[r²SCAN+U] Y4MgV3O12 (P-1): highest phonon frequency = 688 cm-1, highest longitudinal phonon frequency at gamma = 684 cm-1, mean phonon frequency = 357 cm-1, Debye temperature of the mean phonon frequency = 684 K, widest phonon gap = 0 cm-1, zero point energy = 66.3 meV/atom
[r²SCAN+rVV10] TeF6 (Pnma), (111) surface: surface energy = 0.12 J/m²
[r2SCAN] Ti0.25Fe0.75B (Pnma), chemically disordered alloy: energy of formation = -0.37 eV per atom
[r2SCAN] La2Pd5Sn (I4mm): colour CIELAB (L*) = 75, colour CIELAB (a*) = 0.00, colour CIELAB (b*) = 5, colour CIELAB (C*) = 5
[LDA] MgCN2, thin film exposing the (11-20) face, with a thickness of about 8 Å: computed band gap = 3.37 eV
[HSE06] Ba3Y2UO9 (P-3m1): computed band gap = 3.65 eV
[r²SCAN shifted to the HSE06 gap] Ba2Gd2Si4O13 (C2/c): refractive index at long wavelengths = 1.73, electronic permittivity = 2.98, refractive index at 589 nm = 1.74, birefringence at long wavelengths = 0.022, birefringence at 589 nm = 0.023, Abbe number = 69
[PBEsol] PtPd4Cu3 (Pmma), Cu_Pt^0 defect, 32-atom simulation cell: density of states within about 0.4 eV of the Fermi level = 0.900 states/eV per atom
[r2SCAN] Mg2CdO3 (10-11) (P-3m1), top layer half a layer of O, then Cd, from the bulk band edges: surface electron affinity = 2.81 eV
[PBEsol] Na2GeSSe2 (Cmc2_1): energy of formation = -0.75 eV per atom
[PET-OMAD-S+D3(BJ) (machine-learned potential)] Al2Si2P3Br3 (P31m), sheet, 1 layer: energy of formation = -0.30 eV per atom
[HSE06] W4Cr9 (R-3m), (0001)-plane biaxial strain: -1.6%: density of states within about 0.4 eV of the Fermi level = 0.664 states/eV per atom, energy relative to the unstrained cell = 11.98 meV/atom, mean in-plane stress, positive in tension = -10.15 GPa
[r²SCAN+rVV10 with HSE06 band edges] hexagonal CdTe, Cr_Cd defect, Δμ at the growth limit of lowest defect ΔHf: formation energy with Fermi level in mid gap = 0.87 eV
[PET-OMat-S+D3(BJ) (machine-learned potential)] Ba2LaRuO6 (R-3) (remark: not the ground state): lowest optical phonon at the zone centre (negative if imaginary) = 28.54 cm⁻¹
[r2SCAN] CuAuGa (Ama2): interband ε2 (0.5 eV) = 41, interband ε2 (0.75 eV) = 42, interband ε2 (1 eV) = 44, interband ε2 (1.25 eV) = 29, interband ε2 (1.5 eV) = 22, interband ε2 (2 eV) = 15
[r2SCAN] ZrCuAu2 (Pmmn): interband ε2 (3 eV) = 11, interband ε2 (5 eV) = 10
[HSE06+D3(BJ)] Au4H4SeS3 (Cm), (100)-plane biaxial strain: -2.4%, cell clamped out of plane: computed smallest direct gap = 2.059 eV
[PBEsol] Mn3Co (Pmmm) (remark: doubtful): density of states within about 0.2 eV of the Fermi level = 1.235 states/eV per atom, mean Fermi velocity = 2.740 10⁵ m/s, spin polarisation near the Fermi level = 23.88 %, largest spin moment on one atom = 1.406 μB
[r2SCAN] PdIr2F9 (P-1): shear modulus = 25 GPa, Young's modulus = 64 GPa
[r2SCAN] RbCeVO5 (C2/c): energy of formation = -2.93 eV per atom
[HSE06] Cs2CaO2 (P-3m1): computed smallest direct gap = 2.454 eV
[SevenNet-l3i5 (machine-learned potential)] TiNiAs (Pnma): volume = 13.8 Å³ per atom
[HISS] Ca3C (Cmme): density of states within about 0.2 eV of the Fermi level = 0.597 states/eV per atom
[r2SCAN] SrPd7Bi2P2 (C2/m): permittivity at 633 nm (ε1) = -0.28, permittivity at 633 nm (ε2) = 16
[PET-OMat-S (machine-learned potential)] VNb2TaC4 (Pmm2): energy of formation = -0.51 eV per atom
[r²SCAN+U+rVV10] BaAgCuBr5 (C2/c): field gradient Vzz (Ag) = 1.70 ×10²¹ V/m², field gradient's asymmetry (Ag) = 0.97, field gradient Vzz (Ba) = 8.33 ×10²¹ V/m², field gradient's asymmetry (Ba) = 0.09, quadrupole coupling size (Ba) = 47.5 MHz, highest NQR line (Ba) = 23.8 MHz
[r²SCAN+rVV10 with HSE06 band edges] MoSeS (P-3m1), F_Se defect, Δμ at the growth limit of lowest defect ΔHf: formation energy with Fermi level at valence band top (charge +1) = 0.89 eV, formation energy with Fermi level at valence band top (charge 0) = 1.29 eV, formation energy with Fermi level at valence band top (charge -1) = 2.49 eV
[HSE06] V3HfCN3 (I4mm), on the lattice of Ti3HfCN3: computed band gap = 0.00 eV
[PBEsol] FeCoNi6B4 (Amm2), at 4 GPa: net moment = 0.19 μB per atom
[r²SCAN+rVV10 and r²SCAN] Sr2CdAs2 (Cmc2_1) (remark: signs depend on the cell's orientation): piezoelectric stress coefficient (e15) = -0.02 C/m², piezoelectric stress coefficient (e24) = -0.30 C/m², piezoelectric stress coefficient (e31) = 0.02 C/m², piezoelectric stress coefficient (e32) = -0.48 C/m², piezoelectric stress coefficient (e33) = 0.59 C/m²
[r²SCAN+rVV10 shifted to the HSE06 gap] C12H10CuN12 (P-1): onset of direct absorption at 1 per μm = 4.66 eV, computed onset above band gap = 0.89 eV, onset of direct absorption at 10 per μm = 4.78 eV, direct absorption at 589 nm = 0.00 per μm, efficiency of an ideal solar cell 0.5 μm thick by direct absorption = 0.0 %
[r2SCAN] CsHo(SeO4)2 (P-3): electrons per atom (filled shells, O 2p) = 4.9, band centre from the valence band top (filled shells, O 2p) = -1.82 eV